Al2TeO6 [P-31m, trigonal], (11-20) biaxial strain, ε = -1.5% / HLE16 / mh* (harmonic average over directions) 1.093 m_e
BaSc2HfO6 [R3, rhombohedral] / r2SCAN (remark: doubtful) / mh* (harmonic average over directions) 3.184 m_e
InAl3P2Sb2 [P-4m2, tetragonal] / AM05 / mh* (harmonic average over directions) 0.203 m_e
Ga4Al3P2As5 [Imm2, orthorhombic] / TASK / mh* (harmonic average over directions) 0.249 m_e